Ti2Rh3Al [P-3m1]; DFT (r2SCAN); CIELAB lightness L*: 73; redness (a*): 2; CIELAB b*: 0.00; chroma (C*_ab): 2
Li1 O5 Pb1 V1 [C2/c]; DFT (r2SCAN); hull distance: 62 meV atom⁻¹; E_coh: 4.83 eV/atom; density: 5.09 g/cc; ΔE_f with SOC: -1.886 eV/atom
Ca1 O2 [C2/c]; r2SCAN with spin–orbit coupling; E_g (r2SCAN+SOC): 3.61 eV
Al2 As1 Ga2 Sb3 [P3m1]; PBEsol+D3(BJ) (remark: doubtful: it includes the strain energy of another functional's geometry); E_f: -0.1 eV/atom
Cr1 Fe3 Mo2 [R-3m]; DFT (r2SCAN) (remark: metallic, and in good metals electrons carry most of the heat); ratio of bulk modulus to shear modulus: 1.92; longitudinal sound velocity v_L: 5.71 km s⁻¹; transverse wave speed c_T: 3.16 km s⁻¹; Debye velocity: 3.52 km s⁻¹; T_Debye: 448 K; lower limit of lattice thermal conductivity: 1.2 W m-1 K-1
Al3 Hf1 Zr12 [P4/mmm]; DFT (r2SCAN); Im ε_inter at ħω = 0.5 eV: 97; Im ε_inter at ħω = 0.75 eV: 70; Im ε_inter at ħω = 1 eV: 51; Im ε_inter at ħω = 1.25 eV: 42; Im ε_inter at ħω = 1.5 eV: 30; Im ε_inter at ħω = 2 eV: 22
Ge1 Hf1 [Pnma]; DFT (r2SCAN); Im ε_inter at ħω = 3 eV: 14; Im ε_inter at ħω = 5 eV: 13
Sr12Si3GeO4 [Pm]; MACE-MPA-0 (machine-learned potential); incompressibility: 49 GPa
Pd1 Ta1 [P4/nmm]; DFT (r2SCAN); coefficient of thermal expansion (CTE) in the a direction at 300 K: 6.0 ×10⁻⁶ K⁻¹; thermal expansion coefficient along the b axis at 300 K: 6.0 ×10⁻⁶ K⁻¹; linear thermal expansion coefficient along the c axis at 300 K: 9.7 ×10⁻⁶ K⁻¹
GaAlAsP [R3m]; DFT (r2SCAN); C11: 156 GPa; C12: 47.3 GPa; C13: 38.1 GPa; C33: 167 GPa; C44: 44.2 GPa; C14: -13.6 GPa
Pt2 Se3 Tl1 [P-3m1], substitutional iodine on the selenium site (ISe); r2SCAN with HSE06 band edges (remark: further charges may be stable); number of unpaired electrons per defect of charge +1: 0.00; number of unpaired electrons per defect of charge 0: 1
Y2MgCoC [P4/mmm]; DFT (r2SCAN); volume per atom: 19 Å³/atom
Cl9 Li1 Mn2 Tl3 [P-3m1]; r2SCAN+U; avg. Bader vol. (Li): 3.6 Å³; avg. Bader vol. (Tl): 30.5 Å³; avg. Bader vol. (Mn): 10.1 Å³; avg. Bader vol. (Cl): 27.8 Å³
Cs3 F8 Na1 Zn2 [P-3m1]; DFT (r2SCAN); r²SCAN energy gap without spin-orbit interaction: 5.82 eV
Re2Al [I4/mmm]; DFT (LDA); calculated E_gap: 0.0 eV
Ba1 Ca1 O6 Sr1 W1 [Cm]; DFT (r2SCAN); electric field gradient V_zz at W: -1.85 ×10²¹ V/m²; EFG asymmetry parameter η at the W site: 0.58
Nd5 Tl3 [I4/mcm]; DFT (r2SCAN); net spin magnetisation M_spin of the non-4f electrons with SOC: 0.75 μB per formula unit
FeNi9Ga2 [P4/mmm]; DFT (r2SCAN); ε_1 at 633 nm: -14; imaginary part of the relative permittivity at 633 nm: 29
Se1 Zn1 [R3m], neutral selenium-site vacancy (VSe) (site 4 of 4), 32-site supercell; hybrid DFT (HSE06); calculated widest DOS gap near the Fermi level E_F: 2.289 eV; calculated HOMO-LUMO energy gap ΔE_HL: 2.289 eV [measured: undoped Se1 Zn1 (zincblende, F-43m): band gap 2.67 eV]
Sc6Zn2CO [Fm-3m]; DFT (r2SCAN); electric field gradient V_zz at O: 0.00 ×10²¹ V/m²
Br6 In2 Tl1 Y1 [R3]; r2SCAN+rVV10; modulus of rigidity: 3.6 GPa; E: 9.7 GPa; transverse contraction ratio: 0.37; density: 4.75 g/cc; B: 8.2 GPa; universal anisotropy index A^U: 3.6
O5 Ta2 [Cm]; DFT (r2SCAN); static dielectric constant ε_0: 29 [measured: O5 Ta2 (phase not stated): static permittivity 27 (293 K)]
Ir1 O6 Sr2 Zn1 [P-1]; hybrid DFT (HSE06); calculated minimum direct band gap: 2.04 eV
trigonal SbI3; rVV10; E_f: -0.3 eV/atom [measured: formation enthalpy -23 kcal/mol (BiI3 type, 298 K)]